{"formula": "Ta2NiRh", "sg": "P4mm", "xc": "r2SCAN meta-GGA", "spectral reflectance R(λ) at 450 nm [%]": 60, "spectral reflectance R(λ) at 550 nm [%]": 53, "spectral reflectance R(λ) at 633 nm [%]": 56, "spectral reflectance R(λ) at 650 nm [%]": 56}
{"formula": "monoclinic Ba2CoIr3O12", "sg": "C2/m", "xc": "r2SCAN+U", "shear elastic modulus [GPa]": 64.6, "Young modulus [GPa]": 163, "Poisson coefficient": 0.26, "density [g/cm^3]": 7.60, "modulus of hydrostatic compression [GPa]": 113}
{"formula": "orthorhombic LaPtZn2", "sg": "Cmcm", "xc": "r2SCAN meta-GGA", "shear elastic modulus [GPa]": 23.5, "Young modulus [GPa]": 63.8, "Poisson coefficient": 0.36, "density [g/cm^3]": 9.61, "modulus of hydrostatic compression [GPa]": 64.9, "universal anisotropy factor AU": 4.5}
{"formula": "orthorhombic In2LaPt", "sg": "Cmcm", "xc": "r2SCAN meta-GGA", "La 5d partial density of states at the Fermi level per eV per La atom": 1.05, "La 4f partial density of states at the Fermi level per eV per La atom": 0.076, "Pt 5d partial density of states at the Fermi level per eV per Pt atom": 0.16, "In 5s partial density of states at the Fermi level per eV per In atom": 0.062, "In 5p partial density of states at the Fermi level per eV per In atom": 0.52}
{"formula": "MoO2(010) [P2_1/c] deposited on SrZrO3(100) [Pm-3m]", "xc": "r2SCAN+rVV10", "shortest interfacial contact distance [Å]": 1.76, "interfacial dipole shift [eV]": 1.67}
{"formula": "cubic IrMgRuZr", "sg": "F-43m", "xc": "r2SCAN meta-GGA", "calculated VBM–CBM gap [eV]": 0.00}
{"formula": "Pd2SnBi", "sg": "Pbcm", "xc": "r2SCAN meta-GGA", "unscreened Drude ħω_p [eV]": 5.14, "lowest principal unscreened plasma frequency [eV]": 4.97, "energy of the lowest plasmon mode [eV]": 11.66, "plasmonic figure of merit −ε′/ε″ at 633 nm": 1.3, "total solar absorptance of an opaque surface [%]": 27, "visible transmittance T_vis at a film thickness of 10 nm [%]": 31}
{"formula": "triclinic Ba4N4Ti", "sg": "P-1", "case": "Pm replacing Ba (Pm_Ba), crystallographic site 2i, (x, y, z) = (0.21, 0.01, 0.06)", "xc": "r2SCAN with HSE06 band edges", "remark": "further charges may be stable; 4f levels left out", "E_CBM - E(+1/0) [eV]": 0.02}
{"formula": "Si3Ge(210) [P-4m2] [diamond structure (310)] deposited on Ge(100) [Fd-3m], coincidence cell 4", "xc": "r2SCAN+rVV10", "ideal work of separation [J/m2]": 1.80, "shortest interfacial contact distance [Å]": 2.38, "interfacial dipole shift [eV]": 0.241}
{"formula": "Al4B6O15", "sg": "R3", "case": "self-trapped electron", "xc": "r2SCAN meta-GGA", "stabilisation energy of the self-trapped state [eV]": 1.02, "level position below the CBM [eV]": 3.49, "lattice distortion energy [eV]": 2.47}
{"formula": "Sn5Ge9", "sg": "Imm2", "case": "Sb substituting for Sn (site 3 of 5), 1 in 10", "xc": "rVV10", "density of states within about 0.4 eV of the Fermi energy [states/eV per atom]": 0.191}
{"formula": "orthorhombic Bi2CsF7", "sg": "Cmmm", "case": "ε = +1.5% along [001], all other strain components zero", "xc": "r2SCAN+D4", "calculated VBM–CBM gap [eV]": 4.05}
{"formula": "SrSnSi3O9", "sg": "P-6c2", "xc": "r2SCAN meta-GGA", "remark": "signs depend on the cell's orientation", "r22 (electronic contribution) [pm/V]": -0.31}
{"formula": "ZrSiO4(110) [I4_1/amd] deposited on TlI(010) [Cmcm]", "xc": "r2SCAN+rVV10", "ideal work of separation [J/m2]": 0.30, "shortest interfacial contact distance [Å]": 2.68, "interfacial dipole shift [eV]": 0.36}
{"formula": "tetragonal Ag4Cu3", "sg": "I4mm", "xc": "r2SCAN meta-GGA", "interband imaginary permittivity ε″ at 3 eV": 4.8, "interband imaginary permittivity ε″ at 5 eV": 4.2}
{"formula": "triclinic AsNaNiO4", "sg": "P-1", "case": "neutral vacancy on the O sublattice (V_O) (3-fold site), 42-atom host supercell", "xc": "PBEsol+DMFT", "largest persistent d-electron local moment in the paramagnet [Bohr magnetons]": 1.877, "highest instantaneous on-site magnetic moment of the d electrons [Bohr magnetons]": 1.911}
{"formula": "monoclinic Ag2CaF8Tl", "sg": "P2/m", "xc": "r2SCAN meta-GGA", "Curie transition temperature [K]": 35, "mean-field critical temperature [K]": 96, "paramagnetic Curie temperature θp [K]": 96, "width of the magnon spectrum [meV]": 198}
{"formula": "Ge2TeS2", "sg": "Cc", "xc": "r2SCAN with spin–orbit coupling", "ni(900 K) [per cm³]": 5.3e+16}
{"formula": "trigonal IO6PrSr", "sg": "P-31c", "xc": "r2SCAN shifted to the HSE06 gap", "ordinary index no at 589 nm (E ⊥ c)": 1.86, "RI at 589 nm (along c)": 1.77}
{"formula": "orthorhombic IrPtW2", "sg": "Pmm2", "case": "SL with (m, n) = (1, 1)", "xc": "r2SCAN meta-GGA", "heat of formation [eV atom⁻¹]": -0.28}
{"formula": "orthorhombic CuKPu2Te4", "sg": "Cmcm", "xc": "r2SCAN+rVV10", "3p orbital population per K atom (occupied states)": 6.0, "barycentre of the filled part of the K 3p band referenced to the valence band edge Ev [eV]": -14.26, "3d orbital population per Cu atom (occupied states)": 9.8, "barycentre of the filled part of the Cu 3d band referenced to the valence band edge Ev [eV]": -2.27, "6d orbital population per Pu atom (occupied states)": 2.2, "5f orbital population per Pu atom (occupied states)": 5.4}
{"formula": "Sr6Y2Ga4O15", "sg": "C2", "case": "holes", "xc": "r2SCAN with spin–orbit coupling", "remark": "The holes are so heavy that they may hop rather than move in bands, which the calculation assumes", "thermoelectric power (TEP) at 900 K with doping of 1e+18 per cubic centimetre [μV K⁻¹]": 868, "thermoelectric power (TEP) at 900 K with doping of 1e+19 per cubic centimetre [μV K⁻¹]": 669, "thermoelectric power (TEP) at 900 K with doping of 1e+20 per cubic centimetre [μV K⁻¹]": 471, "thermoelectric power (TEP) at 900 K with doping of 1e+21 per cubic centimetre [μV K⁻¹]": 274}
{"formula": "BiSbS3", "sg": "Pnma", "case": "(103) surface, ending in S (out of BiSbS) over Sb, BiS, S and S, from the bulk band edges", "xc": "r2SCAN+rVV10", "surface ionisation energy [eV]": 5.58}
{"formula": "gamma-Y2Si2O7", "sg": "P21/c", "measured": "Y2Si2O7 (phase not stated): refractive index 1.731 (at 589 nm, least principal value)", "xc": "r2SCAN shifted to the HSE06 gap", "static refractive index n(0)": 1.72, "high-frequency dielectric constant": 2.94, "refractive index at 589 nm": 1.73, "zero-frequency electronic birefringence Δn(0)": 0.048, "birefringence value (Δn) at λ = 589 nm": 0.050, "Abbe number Vd": 64}